tetragonal TiGeSb (No. 129) | r2SCAN | Δa/a_0 in percent at a ΔV/V_0 of 1%: 0.33 | % change in c per 1% change in cell volume: 0.34
L21 LuAu₂In | r2SCAN | density of states at the Fermi energy including spin-orbit interaction: 0.38 per eV per atom
orthorhombic NaLa₂GaS₅ (No. 36) | HSE06 | calculated energy band gap: 2.16 eV
Y6CoIn2 (Imm2) | r2SCAN | D(E_F): 0.48 per eV per atom
rhombohedral Ti₃VSb₂(PO₄)₆ (No. 146) | r2SCAN+U | calculated energy band gap: 0.34 eV
RhPd2AuIn4 (R-3m) | r2SCAN | optical absorption per unit volume of a small spherical particle in water between 400 and 700 nm: 23 μm²/μm³ | optical absorption per unit volume of a small spherical particle in water between 700 and 1350 nm: 5.7 μm²/μm³
Ru2PdPt8 (C2/m) | r2SCAN (remark: metallic, and in good metals electrons carry most of the heat) | Pugh ratio (K/G): 2.76 | longitudinal sound velocity v_L: 4.55 km s⁻¹ | S-wave velocity V_S: 2.25 km s⁻¹ | mean sound speed: 2.52 km s⁻¹ | T_Debye: 305 K | κ_L,min: 0.83 W/m-K
triclinic C₁₄H₈S₄ (DB-TTF) (No. 2) | r2SCAN+rVV10 | convex hull distance ΔE_hull: 199 meV per atom | cohesive energy (E_coh): 5.24 eV atom⁻¹ | density: 1.65 g/cm^3